At the r2SCAN+rVV10 level, Bi2CuS3 (P-1) shows a mean Bader charge (Bi) of 1.12 e, a mean Bader charge (Cu) of 0.46 e and a mean Bader charge (S) of -0.90 e.